Computed values

With r2SCAN+rVV10+SOC, we obtain for Mg₂KGaS₄ (I4̄2m, no. 121) a volume of the unit cell of 363.7 Å³ and a number of formula units Z of 2.
With PBEsol, we obtain for CuFe₅Se₈ (F4̄3m, no. 216) (remark: doubtful) a volume of the unit cell of 946.3 Å³, a number of atoms in the cell of 56 and a volume per atom of 16.90 Å³.
With r2SCAN, we obtain for LiMgInF6 (P312) a unit cell volume of 106.6 Å³, a number of atoms in the cell of 9 and a volume per atom of 11.84 Å³.
With r2SCAN+rVV10, we obtain for RbRhTe₂ (P6₃/mmc, no. 194) a conventional cell volume of 233.7 Å³ and a number of formula units Z of 2.
Calculations on zinc-blende beryllium sulphide (F4̄3m, no. 216) with optB86b-vdW yield a volume of the unit cell of 114.9 Å³ and a number of formula units Z of 4.
With PET-OMAD-S (machine-learned potential), we obtain for AuCu (P6̄m2, no. 187) a volume of the unit cell of 29.04 Å³ and a number of formula units Z of 1.
Calculations on GaBNAs (P3m1) with r2SCAN yield a unit cell volume (4 atoms) of 51.14 Å³.
With r2SCAN, we obtain for FeVP2O8F2 (P-1) a unit cell volume of 161.7 Å³ and a number of formula units Z of 1.